When C12H8AgF6N6P (P-1) is calculated with r²SCAN+rVV10, the E_hull is 275 meV/atom, the cohesion energy is 4.97 eV/atom and the ρ is 2.23 g/cm3.

When CGd2O5 (Ama2) is calculated with r2SCAN, the E_hull is 0.0 meV/atom, the cohesion energy is 6.72 eV/atom and the ρ is 6.66 g/cm3.

We ran r²SCAN+rVV10 on LaPu2Rb3Te6 (C2/m) and found that its E_hull is 0.0 meV/atom, its cohesion energy is 3.98 eV/atom and its ρ is 5.82 g/cm3.

We ran r2SCAN on Na2O7Ru2 (C2/m) and found that its E_hull is 21 meV/atom, its cohesion energy is 4.41 eV/atom and its ρ is 3.59 g/cm3.

When C11H13BrN2O2S2 (P-1) is calculated with r²SCAN+rVV10, the E_hull is 305 meV/atom, the cohesion energy is 4.55 eV/atom and the ρ is 1.74 g/cm3.

We ran r²SCAN+U on orthorhombic LiO5PV and found that its E_hull is 0.0 meV/atom and its ρ is 3.35 g/cm3.

We ran r²SCAN+rVV10 on K3PaTe4 (Cmmm) and found that its E_hull is 32 meV/atom, its cohesion energy is 3.66 eV/atom, its ρ is 4.65 g/cm3 and its ΔEf with SOC is -1.213 eV/atom.

We ran r²SCAN+rVV10 on As3Ca8I4P (R-3m) and found that its E_hull is 1 meV/atom, its cohesion energy is 3.92 eV/atom, its ρ is 3.74 g/cm3 and its ΔEf with SOC is -1.643 eV/atom.

We ran r2SCAN on Rb2Zn2O3 (C2/m) and found that its E_hull is 12 meV/atom, its cohesion energy is 3.35 eV/atom and its ρ is 5.06 g/cm3.

We ran r2SCAN on NaO6Rb7Zn2 (P-1) and found that its E_hull is 1 meV/atom, its cohesion energy is 3.00 eV/atom and its ρ is 4.18 g/cm3.

When Fr2H5Na3 (C2/m) is calculated with r2SCAN, the E_hull is 37 meV/atom, the ρ is 3.83 g/cm3 and the ΔEf with SOC is -0.213 eV/atom.

When Mo2O8PuRb (P-3m1) is calculated with r²SCAN+U, the E_hull is 42 meV/atom and the ρ is 4.38 g/cm3.

We ran r²SCAN+rVV10 on C8H12Ag2FeN4O2S2 (P21/c) and found that its E_hull is 355 meV/atom, its cohesion energy is 4.32 eV/atom and its ρ is 2.47 g/cm3.

When B3O6Y (Pca2_1) is calculated with r2SCAN, the E_hull is 18 meV/atom, the cohesion energy is 6.92 eV/atom and the ρ is 4.27 g/cm3.

We ran r2SCAN on O6RbSV (P2_12_12_1) and found that its E_hull is 0.0 meV/atom, its cohesion energy is 4.91 eV/atom and its ρ is 3.25 g/cm3.

We ran r²SCAN+rVV10 on C22H26CuF6N6O2Si (P-1) and found that its E_hull is 207 meV/atom, its cohesion energy is 4.85 eV/atom and its ρ is 1.75 g/cm3.